Computed values

C₁₈H₃₂CuN₂O₁₆ (P1̄) by r2SCAN+rVV10 -> absolute value of the nuclear quadrupole coupling constant of copper 92.1 MHz, highest nuclear quadrupole resonance frequency of copper 46.1 MHz
TaMnFe₂C (P4/mmm) by DFT (r2SCAN) -> absolute value of the nuclear quadrupole coupling constant of manganese 20.1 MHz, highest nuclear quadrupole resonance frequency of manganese 6.02 MHz, electric field gradient Vzz at Fe 3.00 ×10²¹ V/m², ηQ(Fe) 0.46, electric field gradient Vzz at C -0.50 ×10²¹ V/m², ηQ(C) 0.00
Y₃Ag₃TiSe₈ (R3̄m) by r2SCAN+rVV10 -> absolute value of the nuclear quadrupole coupling constant of titanium 2.77 MHz, highest nuclear quadrupole resonance frequency of titanium 0.594 MHz
BiScS₂ (C2/c) by r2SCAN+rVV10 -> absolute value of the nuclear quadrupole coupling constant of scandium 3.86 MHz, highest nuclear quadrupole resonance frequency of scandium 0.810 MHz, electric field gradient Vzz at S 5.84 ×10²¹ V/m², ηQ(S) 0.03, absolute value of the nuclear quadrupole coupling constant of sulfur 9.80 MHz, highest nuclear quadrupole resonance frequency of sulfur 4.90 MHz
Sc₈CuIn₃ (P6₃mc) by DFT (r2SCAN) -> absolute value of the nuclear quadrupole coupling constant of indium 72.3 MHz, highest nuclear quadrupole resonance frequency of indium 11.2 MHz
RbLi₂Mg₂F₇ (I4/mmm) by DFT (r2SCAN) -> absolute value of the nuclear quadrupole coupling constant of lithium 0.027 MHz, highest nuclear quadrupole resonance frequency of lithium 0.013 MHz, electric field gradient Vzz at Mg -0.176 ×10²¹ V/m², ηQ(Mg) 0.00, absolute value of the nuclear quadrupole coupling constant of magnesium 0.848 MHz, highest nuclear quadrupole resonance frequency of magnesium 0.254 MHz
NbVS₄ (Pm) by r2SCAN+rVV10 -> absolute value of the nuclear quadrupole coupling constant of vanadium 6.11 MHz, highest nuclear quadrupole resonance frequency of vanadium 1.26 MHz
Ti₂Ta₂Nb₃ (C2/m) by DFT (r2SCAN) -> absolute value of the nuclear quadrupole coupling constant of tantalum 841 MHz, highest nuclear quadrupole resonance frequency of tantalum 176 MHz
UPd2Al3 (P6/mmm) by DFT (r2SCAN) -> absolute value of the nuclear quadrupole coupling constant of aluminum 6.44 MHz, highest nuclear quadrupole resonance frequency of aluminum 1.93 MHz
Co₄In (I4/m) by DFT (r2SCAN) -> absolute value of the nuclear quadrupole coupling constant of indium 2.47 MHz, highest nuclear quadrupole resonance frequency of indium 0.412 MHz
Sr3CaRhO6 (R-3c) by DFT (r2SCAN) -> absolute value of the nuclear quadrupole coupling constant of oxygen 5.79 MHz, highest nuclear quadrupole resonance frequency of oxygen 1.73 MHz
Sc2Ni2Ga (Cmmm) by DFT (r2SCAN) -> absolute value of the nuclear quadrupole coupling constant of nickel 22.7 MHz, highest nuclear quadrupole resonance frequency of nickel 12.7 MHz, electric field gradient Vzz at Ga -9.83 ×10²¹ V/m², ηQ(Ga) 0.28, absolute value of the nuclear quadrupole coupling constant of gallium 40.6 MHz, highest nuclear quadrupole resonance frequency of gallium 20.6 MHz
RbAmS₄ (P4/nbm) by r2SCAN+rVV10 -> absolute value of the nuclear quadrupole coupling constant of sulfur 40.9 MHz, highest nuclear quadrupole resonance frequency of sulfur 20.6 MHz
Ba₂UBe₂P₄ (C2/m) by DFT (r2SCAN) -> absolute value of the nuclear quadrupole coupling constant of beryllium 0.119 MHz, highest nuclear quadrupole resonance frequency of beryllium 0.066 MHz
Sc₃V₂Si₃ (P6₃/mcm) by DFT (r2SCAN) -> absolute value of the nuclear quadrupole coupling constant of vanadium 3.74 MHz, highest nuclear quadrupole resonance frequency of vanadium 0.801 MHz, electric field gradient Vzz at Si 3.47 ×10²¹ V/m², ηQ(Si) 0.22
KAu(SO₄)₂ (C2/c) by DFT (r2SCAN) -> absolute value of the nuclear quadrupole coupling constant of sulfur 10.1 MHz, highest nuclear quadrupole resonance frequency of sulfur 5.31 MHz
NaBa₃RhO₆ (R3̄c) by DFT (r2SCAN) -> absolute value of the nuclear quadrupole coupling constant of barium 80.1 MHz, highest nuclear quadrupole resonance frequency of barium 42.2 MHz, electric field gradient Vzz at Rh 14.6 ×10²¹ V/m², ηQ(Rh) 0.26, electric field gradient Vzz at O 9.21 ×10²¹ V/m², ηQ(O) 0.44
CaNb₂Rh₃ (P4/mmm) by DFT (r2SCAN) -> absolute value of the nuclear quadrupole coupling constant of niobium 15.5 MHz, highest nuclear quadrupole resonance frequency of niobium 2.59 MHz
SrCo₆S₈ (R3̄) by DFT (r2SCAN) -> absolute value of the nuclear quadrupole coupling constant of cobalt 30.8 MHz, highest nuclear quadrupole resonance frequency of cobalt 6.58 MHz
ScS (P6₃/mmc) by DFT (r2SCAN) -> absolute value of the nuclear quadrupole coupling constant of sulfur 3.01 MHz, highest nuclear quadrupole resonance frequency of sulfur 1.50 MHz
Zr₄Al₂S (C2/m) by DFT (r2SCAN) -> absolute value of the nuclear quadrupole coupling constant of sulfur 2.29 MHz, highest nuclear quadrupole resonance frequency of sulfur 1.14 MHz
BaZn(SeO3)2 (P21/c) by DFT (r2SCAN) -> absolute value of the nuclear quadrupole coupling constant of zinc 15.0 MHz, highest nuclear quadrupole resonance frequency of zinc 4.39 MHz
La2Ga (Immm) by DFT (r2SCAN) -> absolute value of the nuclear quadrupole coupling constant of gallium 22.3 MHz, highest nuclear quadrupole resonance frequency of gallium 12.0 MHz
ZrTi₂In₅ (I4/mmm) by DFT (r2SCAN) -> absolute value of the nuclear quadrupole coupling constant of titanium 19.8 MHz, highest nuclear quadrupole resonance frequency of titanium 4.25 MHz